[rev-vdW-DF2] B20 PtAl: cell volume per atom = 14.7 A^3/atom
[PBEsol] In3AlP3As (space group Amm2): wavenumber of the lowest-lying optical phonon at the Brillouin zone centre (negative if imaginary) = 49.28 cm-1
[rSCAN] Nb5Pd (space group Cmmm): mean density of states in a window of roughly ±0.2 eV centred on E_F = 0.814 states/eV per atom
[r²SCAN] triclinic Bi4MgO8 (space group P1) (remark: signs depend on the cell's orientation): piezoelectric stress constant (e11) = -1.16 C/m², piezoelectric stress constant (e12) = -0.22 C/m², piezoelectric stress constant (e13) = -0.35 C/m², piezoelectric stress constant (e14) = -0.62 C/m², piezoelectric stress constant (e15) = 0.51 C/m², piezoelectric stress constant (e16) = -0.06 C/m²